Computed values

| Compound | Space group | Functional | Remark | Result |
|---|---|---|---|---|
| Be5NbO6 | C2/m | PBEsol | - | conventional cell volume (24 atoms) 182.2 Å³ |
| CsZnSb | R3m, #160 | PET-OMat-S (machine-learned potential) | - | conventional cell volume (hexagonal axes) 355.1 Å³; number of atoms in the cell 9; volume per atom 39.45 Å³ |
| GeSnC | I41md | LDA | doubtful: it relaxed to a cell whose proportions differ from the given one's by over 8% | conventional cell volume (Z = 4) 217.6 Å³ |
| CeIr₂P₂ | P4/nmm, #129 | PBEsol | - | conventional cell volume 161.2 Å³; number of atoms in the cell 10 |